{"formula": "triclinic vanadium dioxide fluoride (VO2F)", "sg": "No. 1", "xc": "r²SCAN", "energy above the convex hull [meV per atom]": 23, "cohesive energy Ec [eV/atom]": 5.43, "ρ [g/cm³]": 3.46}